Within r²SCAN, Gd$_2$BaO$_4$ in Fd-3m (for T = 600 K) is found to have a cubic forces at classical thermal displacements percent of harmonic of 23, a four phonon percent of heat carrying phonons scattering of 7 and a tunnelling percent of conductivity of 11. W$_3$Sc$_2$Ba$_6$O$_{18}$ in R-3m (for T = 600 K) was studied in r²SCAN, where its cubic forces at classical thermal displacements percent of harmonic equals 23, its four phonon percent of heat carrying phonons scattering equals 14 and its tunnelling percent of conductivity equals 32. Within r²SCAN, Ga$_2$Cr$_5$Ti in P-4m2 (for T = 300 K) is found to have a cubic forces at classical thermal displacements percent of harmonic of 14, a four phonon percent of heat carrying phonons scattering of 14 and a tunnelling percent of conductivity of 1. Sr$_6$YGaB$_6$O$_{18}$ in R-3 (for T = 300 K) was studied in r²SCAN, where its cubic forces at classical thermal displacements percent of harmonic equals 14, its four phonon percent of heat carrying phonons scattering equals 9 and its tunnelling percent of conductivity equals 19.